DFT results

Compound	Space group	Theory	Remark	Unit-cell parameter c [Å]
MnCoGa	I4mm	PBEsol	doubtful	8.237